DFT results

1. Nb2MoO6 (space group C2/m, No. 12): r2SCAN+U shifted to the HSE06 gap refractive index at 589 nm (at 3° from b) 2.22, refractive index at 589 nm (at 22° from c) 2.68, refractive index at 589 nm (at 36° from a) 3.12
2. FrNa2AsS4 (space group I-42m, No. 121), (100) in-plane biaxial strain of +0.75%: r2SCAN (remark: without LO-TO splitting) top optical phonon 401 cm-1
3. Mg3In2B2 (space group R-3m, No. 166), spin-orbit: if heavy: r2SCAN phonon-limited resistivity at 300 K along the best direction 8.80 μΩ cm, ratio of the highest to the lowest resistivity by direction 2.53, phonon-limited resistivity at 77 K by Ziman's formula in r2SCAN, with any correction for spin-orbit coupling 1.97 μΩ cm, rise of the phonon-limited resistivity with temperature at 300 K in r2SCAN, with any correction for spin-orbit coupling 0.377 % per K, Drude lifetime of the electrons at 300 K in r2SCAN, with any correction for spin-orbit coupling 9.4 fs, plasma energy in r2SCAN, with any correction for spin-orbit coupling 6.88 eV
4. LaAu6Zn6 (space group Immm, No. 71): r2SCAN field gradient Vzz (La) -3.05 ×10²¹ V/m², quadrupole coupling size (La) 15.2 MHz, highest NQR line (La) 3.25 MHz
5. ThFeH6 (space group R-3m, No. 166): HSE06 calculated least direct gap 3.58 eV, calculated band gap with spin-orbit coupling 3.39 eV, calculated least direct gap with spin-orbit coupling 3.57 eV
6. ScCu4Zn8 (space group I4/mmm, No. 139): r2SCAN bulk modulus 114 GPa
7. Fe3Co (space group P4/nmm, No. 129): r2SCAN permittivity at 633 nm (ε1) -2.3, permittivity at 633 nm (ε2) 18
8. Ca2BiS (space group R-3m, No. 166): PET-OMat-S (machine-learned potential) shear modulus (Hill average) 22.87 GPa, Young's modulus (Hill average) 58.16 GPa, elastic constant C11 65.66 GPa, elastic constant C12 29.14 GPa, elastic constant C13 25.57 GPa, elastic constant C33 93.70 GPa
9. C2H6ClN5O4 (space group P-1, No. 2): r2SCAN+rVV10 shifted to the HSE06 gap refractive index at 589 nm (at 50° from c) 1.51, refractive index at 589 nm (at 30° from b) 1.73, refractive index at 589 nm (at 42° from c) 1.76
10. Dy5Ge3B (space group P63/mcm, No. 193): r2SCAN absorption of a small sphere in water (400 to 700 nm) 17 μm²/μm³, absorption of a small sphere in water (700 to 1350 nm) 6.8 μm²/μm³
11. ZrTiSiGe(010) surface (space group Pm, No. 6), 16.6 Å thick film: LDA density of states within about 0.2 eV of the Fermi level 0.508 states/eV per atom
12. Ba4NpHf3O12 (space group Im-3m): r2SCAN volume 15.3 Å³/atom
13. Nb2CS MAX phase: r2SCAN energy of formation -0.94 eV/atom
14. BaAs (space group P-62m, No. 189): HSE06 calculated least direct gap 1.10 eV, calculated band gap with spin-orbit coupling 0.89 eV
15. K2BiPuS4 (space group P2/m, No. 10): r2SCAN+rVV10 nearest neighbours (Pu–S) 2.81 Å, nearest neighbours (Bi–S) 2.84 Å, nearest neighbours (K–S) 3.17 Å
16. Cd5S3Te2 (space group R3m, No. 160), point defect Cl_S (site 2 of 3), 1 in every 12 substituted: vdW-DF3-opt1 calculated gap between filled and empty levels 0.000 eV
17. Fe3Co3PdNi5 (space group Pmm2, No. 25): PBEsol lattice constant a 3.532 Å, lattice constant b 3.567 Å, lattice constant c 10.54 Å, density 9.304 g/cm³, mean distance to the nearest neighbour 2.465 Å, shortest distance from Co to its first shell of neighbours 2.447 Å
18. delafossite AgAlO2 (space group R-3m, No. 166), point defect V_Al: r2SCAN with HSE06 band edges (remark: further charges may be stable) unpaired electrons (charge -2) 1, unpaired electrons (charge -3) 0.00
19. Hg2GeSiAs4 (space group I-4, No. 82), point defect Ge_Hg, Wyck. 2a, frac. coords. 0 0 0, most defect-favoring growth limit: r2SCAN+rVV10 with HSE06 band edges (remark: further charges may be stable) formation energy with Fermi level in mid gap 0.40 eV
20. BeCu2GeSe4 (space group Ama2): MACE-MPA-0 (machine-learned potential) bulk modulus 57 GPa
21. Ca7MgZn2 (space group I4/mmm, No. 139): r2SCAN mean Bader basin volume (Ca) 20.8 Å³, mean Bader basin volume (Mg) 71.5 Å³, mean Bader basin volume (Zn) 62.4 Å³
22. Y2Mg3Pd2 (space group C2/m, No. 12): r2SCAN nearest neighbours (Mg–Pd) 2.74 Å, nearest neighbours (Y–Pd) 2.98 Å
23. Ca2AgSn5 (space group I-42m, No. 121): r2SCAN field gradient Vzz (Ca) -0.56 ×10²¹ V/m², field gradient's asymmetry (Ca) 0.70, quadrupole coupling size (Ca) 0.551 MHz, highest NQR line (Ca) 0.112 MHz, field gradient Vzz (Ag) -4.00 ×10²¹ V/m², field gradient's asymmetry (Ag) 0.00
24. Sr6Bi3O (space group Cmc21, No. 36): r2SCAN+rVV10 elastic constant (C44) 11.5 GPa, elastic constant (C55) 10.5 GPa, elastic constant (C66) 7.7 GPa